Computed values

- Ta3Os4SiB2 in P4/mbm: PBE formation energy -0.3 eV/atom
- Na3AlF6 in P21/c: r2SCAN formation energy -3.4 eV/atom; vs experiment: formation enthalpy = -3305.4 kJ/mol (298 K)
- GeH3AsO6 in P63: r²SCAN+rVV10 formation energy -1.3 eV/atom
- cubic BP: PBE+D3 formation energy -0.5 eV/atom; vs experiment: formation enthalpy = -29 kcal/mol, or -0.629 eV/atom (cubic, 295 K, from violet phosphorus)
- alpha-PbF2 in Pnma: PBEsol formation energy -2.4 eV/atom; vs experiment: formation enthalpy = -664 kJ/mol (orthorhombic)
- CrNiRh in C2/c: r2SCAN formation energy 0.0 eV/atom
- CoV2O6 in P42/mnm: r2SCAN formation energy -2.2 eV/atom
- Ru2Ir7C in R3m: r2SCAN formation energy 0.1 eV/atom